Computed values

We ran r2SCAN on La2RhAl3 (R-3m) and found that its bulk modulus B is 85 GPa.

When BaMn(SO4)2 (P321) is calculated with r2SCAN+U, the bulk modulus B is 32 GPa.

When Zr2NbC3 (Immm) is calculated with r2SCAN, the bulk modulus B is 258 GPa.

When VNi9Sb2 (P4/mmm) is calculated with r2SCAN, the bulk modulus B is 197 GPa.

We ran r2SCAN+U on NaCaMnO4 (Pnma) and found that its bulk modulus B is 69 GPa.

We ran r2SCAN on Ag4OF2 (C2/m) and found that its bulk modulus B is 82 GPa.

We ran PBEsol on ScCuBe4 (Cmmm) and found that its bulk modulus B is 118 GPa.

When Pt2GeSn (Fdd2) is calculated with PBEsol, the bulk modulus B is 153 GPa.

When SrNbF7 (P21/m) is calculated with r2SCAN, the bulk modulus B is 58 GPa.

When Hf3SnO8 (P-1) is calculated with r2SCAN, the bulk modulus B is 201 GPa.

When Co4Zn3 (I4/mmm) is calculated with r2SCAN, the bulk modulus B is 150 GPa.

We ran r2SCAN on La6MnSn2S14 (P3) and found that its bulk modulus B is 59 GPa.

When Sc2V2O7 (Fd-3m) is calculated with r2SCAN+U, the bulk modulus B is 223 GPa.

When CsRbH2I4 (I422) is calculated with vdW-DF3-opt2, the bulk modulus B is 11 GPa.

When Hf2PtCu (P21/m) is calculated with r2SCAN, the bulk modulus B is 163 GPa.

We ran r2SCAN on rutile TaO2 (P42/mnm) and found that its bulk modulus B is 274 GPa.

We ran r2SCAN on La3Au4Si2 (C2/m) and found that its bulk modulus B is 91 GPa.

We ran r2SCAN on Rh5GeSi2 (Pbam) and found that its bulk modulus B is 198 GPa.

We ran PET-OMAD-S (machine-learned potential) on Sr2MgCrO6 (I4/m) and found that its bulk modulus B is 141 GPa.

We ran r2SCAN+rVV10 on NiCoMnSe3 (P21/m) and found that its bulk modulus B is 31 GPa.

We ran PET-OMAD-S (machine-learned potential) on PbGe2Si5 (Pmm2) and found that its bulk modulus B is 70 GPa.

When Zr4BN (Imma) is calculated with r2SCAN, the bulk modulus B is 125 GPa.

When Hf8C5 (R-3m) is calculated with r2SCAN, the bulk modulus B is 178 GPa.

We ran r2SCAN on ZrPdCuGa (F-43m) and found that its bulk modulus B is 152 GPa.